Computed values

Calculations on the (001) surface of TbSe2 in P4/nmm with r²SCAN yield a non-dissociative CH4 adsorption energy with the r2SCAN functional of -0.07 eV.